With r2SCAN+rVV10, we obtain for non-crystalline HfO₂-GeO₂-Ta₂O₅ (molar ratio 65.2:24.3:10.5) (remark: a learned potential made the glass) a mean Born charge (Ge) of 3.85 e, a mean Born charge (Hf) of 5.03 e, a mean Born charge (O) of -2.34 e and a mean Born charge (Ta) of 5.68 e.
Calculations on electrons in the conduction band of Sr₂Bi₂O₇ [Imma, no. 74] with HSE06 + SOC yield a highest power factor over relaxation time (300 K) of 2.3 ×10¹⁰ W/(m K² s), a highest power factor over relaxation time (600 K) of 6.3 ×10¹⁰ W/(m K² s) and a highest power factor over relaxation time (900 K) of 11 ×10¹⁰ W/(m K² s).